- ordered In0.75Al0.25P (space group I-42m), wavelength: 470, thickness: 500, diameter: 20, bias: 1.2, gap: HSE06, bands: semilocal: HSE06, with r2SCAN's spin-orbit correction calculated bandgap of the photodiode absorber 1.96 eV